[r2SCAN+rVV10 on a learned potential's paths] Sr2N in R-3m, Sr migration by the vacancy mechanism, path: the easiest: migration energy barrier = 0.78 eV
[HSE06 on a learned potential's paths] K2S3 in Cmc2_1, K_i diffusion, ion charge: 1, path: the easiest: migration energy barrier = 0.20 eV
[r2SCAN meta-GGA] WC-type TaN in P-6m2, diffusion of Ta-site Zr via Ta vacancies: 3D migration barrier = 4.15 eV, energy at the top of the highest solute-atom jump = 2.08 eV
[RPA+ on r2SCAN's orbitals] BN, Br migration by the interstitial mechanism, hexagonal, charge +1 (remark: this method missed its lab check): barrier height for (0 0 1) in-plane migration = 0.21 eV